ternary skutterudite Rh2Ge3Se3 (space group R-3), Cl on Se's site, site 18f at 0.02 0.19 0.33 by r2SCAN with HSE06 band edges -> (0/1+) level relative to the valence band maximum 0.93 eV, (0/1+) level's depth below the conduction band minimum 0.04 eV
CaF2 (space group Pnma), electrons by r2SCAN+SOC -> thermoelectric power at 600 K and a carrier density of 1e+18 cm⁻³ -590 uV/K, thermoelectric power at 600 K and a carrier density of 1e+19 cm⁻³ -394 uV/K, thermoelectric power at 600 K and a carrier density of 1e+20 cm⁻³ -218 uV/K, thermoelectric power at 600 K and a carrier density of 1e+21 cm⁻³ -85 uV/K
LiBeP (space group R-3m) by PBEsol+D3(BJ) -> lowest Γ-point phonon frequency excluding acoustic modes (imaginary reported as negative) 122.5 1/cm
oxygen on an interstitial interface site of an Er3Si5(11-21) film on Si(001), 1.69×10¹⁴ per cm² by r2SCAN meta-GGA (remark: an idealized interface; this method failed its lab check) -> Schottky barrier height for electrons 0.31 eV, φB,p 0.47 eV